Crystal, Symmetry, Method, Result
Al₉Fe₂Ba, P6/mmm, r²SCAN, volume of the conventional unit cell (12 atoms) 217.0 Å³
Ca₆Si₅N₂, Pmmn, r²SCAN, unit cell volume 546.5 Å³; number of atoms in the cell 26
AlGaYDyO₆, P1̄, r²SCAN, unit cell volume (Z = 2) 211.4 Å³; volume per atom 10.57 Å³
Zn₃Ca₂Ge, Pmc2₁, r2SCAN+rVV10, unit cell volume 241.9 Å³; number of atoms in the cell 12
Ga₃Pt₄TiY₂, P4̄m2, r²SCAN, conventional cell volume (Z = 1) 183.9 Å³
GeNb3Se6, P63/mcm, r²SCAN, unit cell volume (Z = 2) 448.8 Å³; volume per atom 22.44 Å³
C₄H₆N₆O₃, C2/c, r2SCAN+rVV10, unit cell volume 699.0 Å³; number of formula units Z 4; volume per atom 9.198 Å³
PdZn3, I4/mmm, optB86b-vdW, volume of the conventional unit cell (Z = 2) 112.8 Å³
Al2TeSe, R3m, PBE+D3(BJ), unit cell volume (hexagonal axes) 329.3 Å³; number of formula units Z 3
pyrochlore Hf₂Er₂O₇, -, HSE, cell volume 1123 Å³; number of atoms in the cell 88
CdZn3S3O, Amm2, SevenNet-l3i5 (machine-learned potential), cell volume V (Z = 2) 325.3 Å³; volume per atom 20.33 Å³
CdPt5P, P4/mmm, optB86b-vdW, conventional cell volume (Z = 1) 111.0 Å³